Simulation summary

When Bi3SbS6 [Cmc21, #36] is calculated with PET-MAD-S 1.6 (machine-learned potential), the E_form is -0.35 eV per atom.
When Zr3Ni2CuAl3 [P-62m] is calculated with r2SCAN meta-GGA, the E_form is -0.59 eV per atom.
We ran r2SCAN+U on Tl3TiF6 [Immm, #71] and found that its E_form is -2.63 eV per atom.
When Cs2CaPuCl6 [Fm-3m, #225] is calculated with r2SCAN+rVV10, the E_form is -2.49 eV per atom.